Simulation summary

Rb2TeO4 (No. 139) by PET-OMat-S (machine-learned potential) → cell volume 237.9 Å³, number of atoms in the cell 14
Sc5C3N (P63mc) by DFT (PBEsol) → cell volume 273.0 Å³, number of formula units Z 2